Simulation summary

Formula  Symmetry  Case  Functional  Remark  Result
Pt$_{2}$IrLa$_{3}$  C2/m, monoclinic  -  r2SCAN meta-GGA  -  N(E$_{F}$) including spin-orbit coupling 0.58 per eV per atom; SOC-corrected cohesive energy 5.78 eV atom⁻¹
GaAs/In$_{0.8125}$Ga$_{0.1875}$P heterojunction, pseudomorphic on GaAs(110)  -  -  HSE06 + spin-orbit coupling  -  conduction band offset (In$_{0.8125}$Ga$_{0.1875}$P relative to GaAs) -0.0301 eV; valence band offset (GaAs relative to In$_{0.8125}$Ga$_{0.1875}$P) 0.290 eV; calculated E$_{g}$(GaAs) 1.30 eV; calculated E$_{g}$(In$_{0.8125}$Ga$_{0.1875}$P) 1.56 eV
Al$_{3}$NiCoIrZr$_{3}$  P$\bar{6}$2c, hexagonal  -  DFT-LDA  doubtful: it includes the strain energy of another functional's geometry  total energy with respect to the P$\bar{6}$-ordered phase 5.342 meV per atom
Cu$_{2}$RbBr$_{3}$  Cmcm, orthorhombic  -  r2SCAN+rVV10  -  elastic modulus c$_{11}$ 29.1 GPa; elastic modulus c$_{12}$ 13.6 GPa; elastic modulus c$_{13}$ 22.3 GPa; elastic modulus c$_{22}$ 20.0 GPa; elastic modulus c$_{23}$ 17.4 GPa; elastic modulus c$_{33}$ 45.3 GPa
In$_6$GaAlP$_8$  R3m, No. 160  -  DFT-LDA  doubtful: it includes the strain energy of another functional's geometry  formation energy per atom -0.27 eV atom⁻¹
C15 Zn$_{2}$Zr (1 1 0)  Fd$\bar{3}$m, cubic  half a plane of Zn termination above ZrZn  r2SCAN meta-GGA  -  outward relaxation of surface Zn atoms relative to the slab center -0.14 Å
PtGdSbO$_{6}$  P312, trigonal  -  r2SCAN meta-GGA  -  total magnetic moment per atom 0.78 μ_B/atom
Ni$_{2}$CuSn$_{3}$  R$\bar{3}$c, rhombohedral  -  DFT (PBEsol)  -  formation energy per atom -0.23 eV atom⁻¹
C$_{8}$H$_{5}$NiS$_{5}$  P2$_{1}$, monoclinic  -  r2SCAN+rVV10  -  electron effective mass at 16° from [101] 5.9 m₀; b-axis electron effective mass 26 m₀; electron effective mass at 22° from [10$\bar{1}$] 28 m₀
FeKS$_{2}$  C2/c, monoclinic  T/K = 300  r2SCAN meta-GGA  -  lattice thermal conductivity 1.4 W m⁻¹ K⁻¹; lattice contribution to thermal conductivity in the isotopically pure limit 1.4 W m⁻¹ K⁻¹; lattice thermal conductivity κ$_{L}$ for 100 nm grains 1.3 W m⁻¹ K⁻¹; lattice thermal diffusivity α$_{L}$ 0.93 mm²/s; volumetric heat capacity at constant volume 1.52 MJ/(m³ K); heat-capacity-weighted anharmonic phonon linewidth as a percentage of frequency 4.1
Li$_{2}$Sb  P$\bar{6}$2c, hexagonal  hole carriers  r2SCAN + spin-orbit coupling  The undoped crystal's own electrons and holes change the coefficient by 10 μV/K or more up to 10²¹ per cm³ at 300 K, up to 10²¹ at 600 K and up to 10²¹ at 900 K, and the second set's often at heavier doping and lower temperature too. Those values, of which some even have their sign reversed, hang on the overlap, and on giving electrons and holes the same relaxation time. r2SCAN can close a real gap. HSE06 gives these bands no gap  (PF/τ)_max (300 K) 2.1 ×10¹⁰ W/(m K² s); (PF/τ)_max (600 K) 0.037 ×10¹⁰ W/(m K² s)
InPd$_{4}$MgSc$_{2}$  P4/mmm, tetragonal  -  r2SCAN meta-GGA  -  ε″ (interband, 3 eV) 8.3; ε″ (interband, 5 eV) 10
Nb4ZnC2  Cmcm  -  r2SCAN meta-GGA  -  V/N 13.9 Å³/atom
AuLaBaSi$_{3}$  Fmmm, orthorhombic  -  r2SCAN meta-GGA  -  bulk modulus K 76 GPa
Ga$_{8}$Mg  I4/mmm, tetragonal  -  r2SCAN meta-GGA  -  calculated E$_{gap}$ 0.00 eV
EuI$_{2}$  Pnma, orthorhombic  -  r2SCAN+rVV10  -  √⟨u²⟩ per Cartesian component for Eu at 0 K 0.043 Å; √⟨u²⟩ per Cartesian component for I at 0 K 0.046 Å
Ni12AlAgCu2  P-1  -  r2SCAN meta-GGA  -  DOS within ~0.4 eV of E$_{F}$ 0.944 states/eV per atom; DOS spin polarization near E$_{F}$ -62.42 %; largest on-site spin moment 0.694 Bohr magnetons
GaCoGe  P4/nmm, tetragonal  -  r2SCAN meta-GGA  -  formation energy per atom -0.14 eV atom⁻¹
Ga$_{4}$CuIrY$_{2}$  Amm2, orthorhombic  -  r2SCAN meta-GGA  -  4d-projected electron count per Y site in the occupied bands 2.1; DOS-weighted average of E − E$_{F}$ over occupied Y 4d states -2.58 eV; 5d-projected electron count per Ir site in the occupied bands 8.0; DOS-weighted average of E − E$_{F}$ over occupied Ir 5d states -2.74 eV; 3d-projected electron count per Cu site in the occupied bands 9.6; DOS-weighted average of E − E$_{F}$ over occupied Cu 3d states -3.52 eV
Nb$_{3}$TaSe$_{2}$  P4mm, tetragonal  -1.5% equibiaxial strain in (001)  rVV10  -  lowest ω$_{opt}$(Γ) (< 0 if imaginary) 48.83 cm⁻¹
Ta$_{2}$Ca$_{4}$O$_{9}$  P2$_{1}$/c, monoclinic  -  HSE06 hybrid DFT  -  V/N 12.8 Å³/atom
GaInCu$_{2}$S$_{4}$  I$\bar{4}$2m, tetragonal  -  r2SCAN meta-GGA  -  per cent change in a-axis length for a unit-cell volume change of 1 per cent 0.31; linear strain along c (%) per 1% increase in volume 0.37
Pd$_{4}$K$_{2}$P$_{3}$  I$\bar{4}$m2, tetragonal  -  isotropic Eliashberg theory in r2SCAN  -  isotropic Eliashberg T$_{c}$ 11.2 K
C$_{2}$H$_{2}$BF$_{3}$IN  P2$_{1}$/c, monoclinic  -  r2SCAN+rVV10  -  energy above the hull (EAH) 244 meV per atom; crystal binding energy relative to isolated atoms 4.69 eV atom⁻¹; theoretical density 2.83 g/cm³; E$_{form}$ (SOC) -1.161 eV atom⁻¹